We ran r²SCAN on orthorhombic ZrTi2Bi intermetallic (#63) and found that its unit-cell volume (16 atoms) is 324.6 Å³ and its volume per atom is 20.29 Å³. We ran r²SCAN on Al3BN2P2 (P-4m2) and found that its cell volume (Z = 1) is 102.8 Å³. We ran PET-OMat-S (machine-learned potential) on orthorhombic silver thallium telluride AgTlTe (#63) (remark: doubtful: it relaxed to a cell whose proportions differ from the given one's by over 8%) and found that its conventional cell volume (12 atoms) is 376.6 Å³. We ran HISS on BaSr2Cu4 (Immm) and found that its conventional cell volume is 396.1 Å³ and its number of atoms in the cell is 14.